Simulation summary

Crystal & System & Theory & Remark & ΔV_dopant (electron energy, SiO2 − Si) [eV] \\
\hline
substitutional La at the SiO2/Si(001) interface, Si site, dimer model & 1.69×10¹⁴ cm⁻² & HSE & includes band bending; a lone dopant may differ; an idealized interface; this method failed its lab check & -0.82 \\